Computed values

| crystal | space group | system | theory | remark | result |
|---|---|---|---|---|---|
| amorphous Ge12Se50Te38 | - | - | r2SCAN+rVV10 | a learned potential made the glass; this method failed its lab check; its conductivities tend to be low | Allen-Feldman thermal conductivity (100 K) 0.119 W/(m K); Allen-Feldman thermal conductivity (150 K) 0.124 W/(m K); Allen-Feldman thermal conductivity (200 K) 0.125 W/(m K); Allen-Feldman thermal conductivity (250 K) 0.126 W/(m K); Allen-Feldman thermal conductivity (400 K) 0.127 W/(m K); Allen-Feldman thermal conductivity (500 K) 0.127 W/(m K) |
| fluorite-type PtIn2(110) on top of trigonal Rb2PtC2(11-20) | - | - | r2SCAN+rVV10 with HSE06 band edges | this method failed a lab check: a barrier's change between two metals on one substrate | electron barrier 0.84 eV; hole barrier 0.65 eV |
| Pd2 Sn3 Y3 | P-62m | - | r2SCAN | - | field gradient Vzz (Sn) -11.3 ×10²¹ V/m²; field gradient's asymmetry (Sn) 0.31 |
| CaSi2 | I41/amd | (001) surface, ending in half a plane of Ca over Si | r2SCAN | - | surface energy 1.06 J/m2 |
| Ba1 Mo1 N4 Zn2 | P3121 | - | r2SCAN | - | net moment 0.00 μB/atom |
| Hf7 O16 Ti1 | P1 | electrons | HSE06+SOC | The electrons are so heavy that they may hop rather than move in bands, which the calculation assumes | Seebeck coefficient at 300 K (doping 1e+18 per cm³) -780 μV/K; Seebeck coefficient at 300 K (doping 1e+19 per cm³) -582 μV/K; Seebeck coefficient at 300 K (doping 1e+20 per cm³) -383 μV/K; Seebeck coefficient at 300 K (doping 1e+21 per cm³) -184 μV/K |
| C3 Ti3 Zr1 | Cmcm | fixed Ti3VC3 cell | r2SCAN | - | bulk modulus 291 GPa |
| Mo2 Ni1 O8 Pb1 | P-3m1 | - | HSE06 | - | calculated least direct gap 4.52 eV; calculated band gap with spin-orbit coupling 4.07 eV |